First-principles data

Al₃PdIr₂Zr₂Hf in Amm2, #38 by r2SCAN -> elastic constant C11 181 GPa, elastic constant C12 155 GPa, elastic constant C13 154 GPa, elastic constant C22 257 GPa, elastic constant C23 106 GPa, elastic constant C33 258 GPa